Sc3InSe (space group P21/m) by r²SCAN => C44 45.4 GPa, C55 44.6 GPa, C66 49.4 GPa, C15 -1.1 GPa, C25 -4.2 GPa, C35 -3.6 GPa
triclinic C14H14N4O4 (space group P-1) by r2SCAN+rVV10 => C45 9.9 GPa, C46 -10.9 GPa, C56 -17.8 GPa
orthorhombic Ga2Mg3Y (space group Immm) by r²SCAN => C11 120 GPa, C12 31.0 GPa, C13 25.5 GPa, C22 86.4 GPa, C23 30.4 GPa, C33 111 GPa
rhombohedral CsSn2As3O12 (space group R-3c) by r²SCAN => C11 132 GPa, C12 61.6 GPa, C13 89.0 GPa, C33 198 GPa, C44 61.8 GPa, C14 -8.6 GPa